Task: estimate the r2SCAN result for the Ti-Mo-Cr compound TiMo$_4$Cr (C2/m).
Answer: modulus of rigidity (G) 94.8 GPa, E-modulus 247 GPa, Poisson's ratio (μ) 0.30, calculated density 8.92 g cm⁻³, B 206 GPa and universal anisotropy factor A$_U$ 0.41

Task: estimate the r2SCAN result for lithium copper phosphide (Li$_2$CuP) (P6$_3$/mmc).
Answer: modulus of rigidity (G) 49.7 GPa, E-modulus 119 GPa, Poisson's ratio (μ) 0.19, calculated density 3.37 g cm⁻³, B 60.5 GPa and universal anisotropy factor A$_U$ 0.73

Q: What does r²SCAN+rVV10 give for indium tin antimonide (InSn$_2$Sb) (Pmma)?
A: The modulus of rigidity (G) is 19 GPa and the E-modulus is 50 GPa.

Q: What does r2SCAN give for the Zr-Nb-Pt compound Zr$_2$NbPt (Ama2)?
A: The modulus of rigidity (G) is 65.5 GPa, the E-modulus is 173 GPa, the Poisson's ratio (μ) is 0.32, the calculated density is 10.2 g cm⁻³, the B is 163 GPa and the universal anisotropy factor A$_U$ is 0.57.

Q: What does r2SCAN give for copper scandium indium sulfide (CuSc$_2$InS$_4$) (Cmcm)?
A: The modulus of rigidity (G) is 35.2 GPa, the E-modulus is 88.9 GPa, the Poisson's ratio (μ) is 0.26, the calculated density is 4.08 g cm⁻³, the B is 62.1 GPa and the universal anisotropy factor A$_U$ is 0.24.

Q: What does r2SCAN give for the Nb-V-Mo compound NbVMo$_6$ (Amm2)?
A: The modulus of rigidity (G) is 111 GPa, the E-modulus is 290 GPa, the Poisson's ratio (μ) is 0.31, the calculated density is 9.59 g cm⁻³, the B is 252 GPa and the universal anisotropy factor A$_U$ is 0.40.

Q: What does r2SCAN give for W4Mo4Cr (Fmmm)?
A: The modulus of rigidity (G) is 139 GPa, the E-modulus is 360 GPa, the Poisson's ratio (μ) is 0.29, the calculated density is 14.1 g cm⁻³, the B is 291 GPa and the universal anisotropy factor A$_U$ is 0.11.

Q: What does r2SCAN give for the W-Mo compound WMo$_3$ (Cmcm)?
A: The modulus of rigidity (G) is 137 GPa, the E-modulus is 353 GPa, the Poisson's ratio (μ) is 0.29, the calculated density is 12.5 g cm⁻³, the B is 285 GPa and the universal anisotropy factor A$_U$ is 0.16.